* HgZnSSe [P2/m]: DFT (r2SCAN) conventional cell volume (8 atoms) 160.9 Å³
* LiZn$_2$AlO$_4$ [Pmn2$_1$, #31]: hybrid DFT (HSE06) volume of the conventional unit cell 176.0 Å³, number of atoms in the cell 16, volume per atom 11.00 Å³
* SrO$_3$ [P$\bar{4}$2$_1$m, #113]: DFT (r2SCAN) unit cell volume (8 atoms) 99.70 Å³
* Cu$_3$PaSe$_4$ [P$\bar{4}$3m, #215]: DFT (r2SCAN) unit cell volume 202.5 Å³, number of atoms in the cell 8
* Cu2SnS3 [Cc]: DFT (r2SCAN) volume of the unit cell 480.2 Å³, number of formula units Z 4, volume per atom 20.01 Å³
* La2BeB7 [Pmc21]: DFT (r2SCAN) unit cell volume 239.2 Å³, number of formula units Z 2
* CrNb$_4$ [C2/m, #12]: hybrid DFT (HSE06) conventional cell volume (Z = 2) 166.3 Å³
* Ru$_3$Co$_4$Rh [Pmm2, #25]: DFT (PBEsol) unit cell volume (8 atoms) 95.10 Å³
* SbSiTe3 [P-31c]: HSE06+D3 conventional cell volume (Z = 4) 596.2 Å³, volume per atom 29.81 Å³
* Ca$_2$MnAl$_2$GeSi$_2$ [P3m1, #156]: DFT (r2SCAN) volume of the conventional unit cell (8 atoms) 174.0 Å³
* HfBr [R-3m]: DFT (r2SCAN) unit cell volume (hexagonal axes) 301.8 Å³, number of formula units Z 6
* lacunar spinel Mo$_4$GaSe$_8$: DFT (PBEsol) volume of the conventional unit cell 1036 Å³, number of atoms in the cell 52
* Ga$_6$As$_2$PSb$_3$ [P31m, #157]: DFT (PBE) cell volume (12 atoms) 315.5 Å³
* NpZr2C2N [P4/nmm]: DFT (PBEsol) unit cell volume 156.7 Å³, number of formula units Z 2
* In$_2$Ga$_2$As$_2$BiSb [Pm, #6]: DFT (PBEsol) cell volume V (Z = 1) 233.2 Å³
* Mg$_2$MoN$_2$I [P$\bar{6}$m2, #187]: DFT (PBEsol) unit-cell volume (6 atoms) 91.79 Å³
* Cu2Te [P4/nmm]: vdW-DF3-opt2 volume of the conventional unit cell 102.4 Å³, number of atoms in the cell 6, volume per atom 17.07 Å³
* AgPt5 [P4/mmm]: MACE-MPA-0 (machine-learned potential) cell volume 95.96 Å³, number of atoms in the cell 6, volume per atom 15.99 Å³
* La3TiBi5 [P63/mcm]: PET-OMat-S (machine-learned potential) unit cell volume 544.0 Å³, number of atoms in the cell 18
* HfB [R$\bar{3}$m, #166]: DFT (PBE) unit-cell volume (hexagonal axes) 160.0 Å³, number of atoms in the cell 12
* body-centered cubic Ni: SCAN unit cell volume 21.01 Å³, number of atoms in the cell 2
* Pb$_3$O$_4$ [P4$_2$/mbc, #135]: hybrid DFT (HSE06) unit cell volume 528.6 Å³, number of atoms in the cell 28
* FeHfZrS$_5$ [C2/m, #12]: r2SCAN+rVV10 cell volume 697.3 Å³, number of atoms in the cell 32, volume per atom 21.79 Å³
* PdPtAgAl [I4/mmm, #139]: DFT (r2SCAN) unit cell volume (16 atoms) 242.2 Å³
* KInSe$_2$ [C2/c, #15]: hybrid DFT (HSE06) unit cell volume (Z = 16) 2081 Å³
* ordered Cd$_{0.875}$Zn$_{0.125}$Se [P3m1, #156]: DFT (r2SCAN) cell volume V 450.4 Å³, number of atoms in the cell 16
* PdNiGe2 [P21/m]: MACE-MPA-0 (machine-learned potential) volume of the conventional unit cell (8 atoms) 121.2 Å³, volume per atom 15.15 Å³
* Na$_2$InGaSe$_4$ [P2/m, #10]: DFT (r2SCAN) volume of the unit cell 388.3 Å³, number of formula units Z 2
* Sn(PO$_4$)F [Pnma, #62]: DFT (r2SCAN) unit-cell volume 359.0 Å³, number of atoms in the cell 28, volume per atom 12.82 Å³
* C7H17Cl3NOTa [P-1]: r2SCAN+rVV10 unit cell volume 640.8 Å³, number of atoms in the cell 60
* lithiotantite (LiTa$_3$O$_8$): DFT (r2SCAN) unit-cell volume 549.0 Å³, number of formula units Z 4, volume per atom 11.44 Å³
* L10 FePt: MACE-MPA-0 (machine-learned potential) unit cell volume (Z = 1) 28.16 Å³, volume per atom 14.08 Å³